Calculated properties

| Formula | Space group | Functional | Result |
|---|---|---|---|
| Cs2Cu2P6O18·8H2O | #2 | r2SCAN meta-GGA | magnetization 0.039 T |
| Ni5Co5La2 | #47 | r2SCAN meta-GGA | magnetization 0.67 T; spin polarization P at the Fermi energy -55 % |
| Pu2LaRb3S6 | #12 | r²SCAN+rVV10 | magnetization 0.33 T |
| UPt3K2S6 | #69 | r2SCAN meta-GGA | magnetization 0.080 T |
| ZrNb3Co8 | P3m1 | r2SCAN meta-GGA | magnetization 0.89 T; spin polarization P at the Fermi energy -18 % |
| AmB4O8 | #15 | r2SCAN meta-GGA | magnetization 0.52 T |
| Ga2Ir2CoMnTi2 | #115 | r2SCAN meta-GGA | magnetization 0.19 T; spin polarization P at the Fermi energy -15 % |
| Ta2Te3S | #187 | r²SCAN+rVV10 | magnetization 0.11 T; spin polarization P at the Fermi energy -22 % |
| IrRhYb2O6 | #12 | r2SCAN meta-GGA | magnetization 0.21 T; spin polarization P at the Fermi energy -99 % |
| GaRu5V4 | #123 | r2SCAN meta-GGA | magnetization 0.21 T; spin polarization P at the Fermi energy 69 % |
| PbPuH2F8 | #12 | r2SCAN meta-GGA | magnetization 0.27 T |
| PtMnMgO6 | #163 | r2SCAN meta-GGA | magnetization 0.13 T; spin polarization P at the Fermi energy 100 % |